Computed values

## CaPbCl4 in I41/amd
r2SCAN+rVV10 results
unit cell volume: 632.6 Å³
number of atoms in the cell: 24

## Al3 B8 V1 in P6/mmm
r2SCAN meta-GGA results
unit cell volume (Z = 1): 99.36 Å³

## Cu6 Pd2 Sn3 in C2/m
DFT (PBEsol) results
unit cell volume (22 atoms): 321.1 Å³

## Pd5 S2 in C2/c
r2SCAN meta-GGA results
unit cell volume (Z = 4): 426.7 Å³
volume per atom: 15.24 Å³

## Mg2 Pd3 Si1 in R3̄m
HSE06 hybrid DFT results
unit cell volume (hexagonal axes, 18 atoms): 288.0 Å³
volume per atom: 16.00 Å³

## Ca1 N1 Pt1 in P4/mmm
r2SCAN+rVV10 results
unit cell volume (3 atoms): 48.90 Å³
volume per atom: 16.30 Å³

## Al2 Ga3 Sc1 in P3̄m1
MACE-MPA-0 (machine-learned potential) results
remark: doubtful: it relaxed to a cell whose proportions differ from the given one's by over 8%
unit cell volume: 105.7 Å³
number of atoms in the cell: 6
volume per atom: 17.62 Å³

## Zn3N2 in C2/m
DFT (PBEsol) results
unit cell volume: 325.2 Å³
number of formula units Z: 6
volume per atom: 10.84 Å³

## TaAu in P4/nmm
r2SCAN meta-GGA results
unit cell volume (4 atoms): 70.56 Å³
volume per atom: 17.64 Å³

## Mg6 Sc1 Y1 in P4/mmm
r2SCAN meta-GGA results
unit cell volume: 193.0 Å³
number of formula units Z: 1
volume per atom: 24.13 Å³

## CsCl-type aluminum antimonide
r2SCAN meta-GGA results
unit cell volume: 43.94 Å³
number of formula units Z: 1

## Cd2 Hg2 Se5 Zn1 in I4̄m2
r2SCAN+rVV10 results
unit cell volume: 546.8 Å³
number of atoms in the cell: 20
volume per atom: 27.34 Å³